ScNi/3C-SiC(110) interface / r²SCAN / energy per unit interface area 0.75 J/m²
rhombohedral La₂Rh in #166 / optB88-vdW / average volume per atom 32.5 A^3/atom
tetragonal MgZnTe₂ in #122, Li substitutional on Mg (Li_Mg) / r2SCAN, against HSE06's band edges / acceptor transition level of the dopant relative to the valence-band maximum 0.33 eV / deepest defect level measured from the nearest band edge 0.33 eV
monoclinic zirconium(IV) oxide, Mg–H defect pair (Mg_Zr–Hᵢ) / HSE06 (remark: the host may rearrange around Mg_Zr–H_i(+1); the host may rearrange around Mg_Zr(+2)) / complex binding energy for Fermi level at the host's own trapped hole's level (energy cost of separating the pair) -0.11 eV
monoclinic Fr₂Ag₄Cu₂TeS₃ in #8 / PBEsol (remark: doubtful) / electron effective mass m* 0.45 m0
palladseite (Pd₁₇Se₁₅), (100) surface / r²SCAN / r2SCAN E_ads(H₂O, molecular) -0.85 eV
monoclinic La₃Tc₂O₁₀ in #12 / r²SCAN / average volume per atom 13.2 A^3/atom
orthorhombic MgTiN₂ in #62, electrons / r2SCAN + spin-orbit coupling (remark: The undoped crystal's own electrons and holes change the coefficient by 10 μV/K or more up to 10¹⁸ per cm³ at 900 K, and the second set's often at heavier doping and lower temperature too. Those values hang on the gap, and on giving electrons and holes the same relaxation time. r2SCAN usually makes a gap too narrow. HSE06 gives these bands a gap of 1.65 eV) / Seebeck coefficient (1e+18 cm⁻³ doping, 600 K) -593 μV K⁻¹ / Seebeck coefficient (1e+19 cm⁻³ doping, 600 K) -396 μV K⁻¹ / Seebeck coefficient (1e+20 cm⁻³ doping, 600 K) -205 μV K⁻¹ / Seebeck coefficient (1e+21 cm⁻³ doping, 600 K) -65 μV K⁻¹
rhombohedral ThHf₂Fe₉ in #166 / r²SCAN / average volume per atom 14.8 A^3/atom
monoclinic Au₆Ge₂Bi in #12 / r²SCAN / closest Au–Ge contact distance 2.58 Å / closest Au–Bi contact distance 2.96 Å
tetragonal Ca₄SiP₄ in #137 / r²SCAN / shear modulus 37.1 GPa / elastic modulus 92.3 GPa / Poisson's ratio ν 0.24 / mass density 2.49 g/cm3 / bulk modulus under hydrostatic loading 59.5 GPa / elastic anisotropy index Aᵁ 0.12
tetragonal Li₂TlNbS₄ in #121 / r²SCAN / in-plane (ab) hole effective mass 0.61 m0 / c-axis hole mass mh,c 1.1 m0
rhombohedral CaBiO₃ in #146 / SevenNet-0 (machine-learned potential) (remark: without LO-TO splitting) / maximum zone-center phonon frequency (no LO-TO splitting) 535 cm^-1
monoclinic InScGe₂O₇ in #5, lattice fixed to that of YScGe₂O₇ / r²SCAN / average distance from each atom to its closest neighbor 1.825 Å / average distance from the In site to its 6 nearest neighbors 2.222 Å
monoclinic Ba₂CeCu₂Te₅ in #12 / r2SCAN+rVV10 / C44 19.2 GPa / C55 21.3 GPa / C66 27.0 GPa / C15 -0.3 GPa / C25 -0.9 GPa / C35 -4.6 GPa
hexagonal YMgAl in #194 / r²SCAN / Al-site Vzz -0.93 ×10²¹ V/m² / aluminum electric field gradient (EFG) asymmetry parameter 0.00 / Al NQCC (absolute value) 3.31 MHz / frequency of the uppermost Al NQR line 0.992 MHz